Ba2ZrF8 (Pnma, orthorhombic)
functional: DFT (r2SCAN)
incompressibility: 56 GPa

Be(NH3)2Cl2 (P2_1/c, monoclinic)
functional: r2SCAN+rVV10
convex hull distance ΔE_hull: 0.0 meV/atom
E_coh per atom: 3.64 eV/atom
density ρ: 1.55 g/cm³

barium metasilicate (BaSiO3) (R-3m, rhombohedral), carbon substitutional on oxygen, Wyckoff position 9e (0.5, 0, 0), at the chemical potential limit most favorable to the defect
functional: r2SCAN with HSE06 band edges
remark: further charges may be stable
formation energy for EF in the middle of the band gap: 3.08 eV

film of fcc Al (111) on tetragonal BaSe3 (100)
functional: r2SCAN+rVV10
remark: this method failed a lab check: work of separation
work of interfacial separation: 1.45 J/m²

WMn2B4 (Immm, orthorhombic), biaxial ε∥ = +1.5%, (010) plane
functional: MACE-MPA-0 (machine-learned potential)
strain-induced change in total energy: 6.749 meV/atom
avg. in-plane stress (+ = tension): 8.466 GPa

NiSnO3 (R-3)
functional: DFT (r2SCAN)
shear modulus μ: 82 GPa
E: 215 GPa

Tl2InCrCl6 (R-3, rhombohedral)
functional: r2SCAN+U+rVV10
energy offset ΔE to the next same-spin valence band: 0.01 eV

PtFeO2(11-20) surface (R-3m, rhombohedral), 5.6 Å thick film
functional: WC
theoretical band-gap energy: 0.00 eV

TlSbF4 (P2_1/c, monoclinic)
functional: DFT (r2SCAN)
conduction-band Fröhlich electron–phonon coupling constant: 6.73
hole Fröhlich coupling constant: 10.1
mean polar LO phonon energy: 30 meV

ZrMn2Zn3 (P4/mmm, tetragonal), biaxial ε∥ = -2%, (001) plane
functional: DFT (r2SCAN)
electronic DOS in a window of about ±0.4 eV centered on the Fermi energy: 0.489 states/eV per atom
largest local magnetic moment (spin contribution): 3.882 μB
strain-induced change in total energy: 3.462 meV/atom
avg. in-plane stress (+ = tension): -1.681 GPa

K4GeO3(NH2)2 (P2_1/c, monoclinic)
functional: DFT (r2SCAN)
theoretical Eg^dir: 3.16 eV

LaMg5Pt2 (Immm, orthorhombic)
functional: DFT (r2SCAN)
ε1 at 633 nm: -12
imaginary dielectric function ε2(633 nm): 11